First-principles data

## NaUWO6 (P21)
r2SCAN+U results
density: 7.14 g/cm³
energy above competing phases: 25 meV/atom

## Hg₃VO₂F₆ (R3̄m)
r2SCAN+U+rVV10 results
density: 7.87 g/cm³
energy above competing phases: -21 meV/atom

## NaSnAs (P6₃mc)
r2SCAN+rVV10 results
density: 4.47 g/cm³
energy above competing phases: -23 meV/atom
cohesive energy: 2.97 eV/atom

## (PCl₃)(POBr₃) (P1̄)
r2SCAN+D4 results
density: 2.71 g/cm³
energy above competing phases: 29 meV/atom

## AcI3 (Cmcm)
r2SCAN+rVV10 results
density: 6.12 g/cm³
energy above competing phases: 6 meV/atom
cohesive energy: 3.89 eV/atom

## KFe₃Nb₄O₁₂ (Im3̄)
r2SCAN+U results
density: 5.56 g/cm³
states at Fermi level: 0.34 per eV per atom

## rock-salt ScAs
DFT (PBEsol) results
density: 5.008 g/cm³
mean distance to the nearest neighbour: 2.709 Å
lattice constant a: 5.417 Å
mean distance from the As site to its 6 nearest neighbours: 2.709 Å
experiment: a = 5.48 Å (NaCl type)

## Mo₂TcAl₂Si₄ (C222)
DFT (r2SCAN) results
density: 6.19 g/cm³
energy above competing phases: 22 meV/atom
cohesive energy: 5.32 eV/atom
states at Fermi level: 0.28 per eV per atom